compound; space group; system; functional; remark; surface IP [eV]
ReO3-type AlF3(110) slab; -; top layer a half-occupied layer of F, then AlF, from the bulk band edges; HSE06 hybrid DFT; -; 14.18
BeZnS2; Cm; (11-20) surface, 3.6 Å film; DFT (PBEsol); -; 6.53
LiNbO3-type NiTiO3(11-20) slab; -; top layer O, then O and O, from the bulk band edges; HSE06 hybrid DFT; -; 7.35
monoclinic Ag2Ga2Se3S(110) slab; No. 5; top layer S, then Ga, from the bulk band edges; HSE06 hybrid DFT; -; 6.29
monoclinic Mg2Sn2AsP3(001) slab; No. 5; top layer a half-occupied layer of As, then Mg, from the bulk band edges; r²SCAN+rVV10; -; 4.86
hexagonal CaP(11-20) slab; No. 189; top layer Ca, then 2 Ca and 6 P, from the bulk band edges; HSE06 hybrid DFT; The ionisation energy lies outside the usual range, so it may be wrong; 1.91
monoclinic InCr5Se8(40-1) slab; No. 8; top layer 2 Se, then Cr and CrSe, from the bulk band edges; HSE06 hybrid DFT; -; 5.72
tetragonal Cs2VOF5(100) slab; No. 107; 6.2 Å thick film; optPBE-vdW; -; 7.70